Computed values

r2SCAN gives RhNiTa in #194 an enthalpy of formation of -0.44 eV atom⁻¹.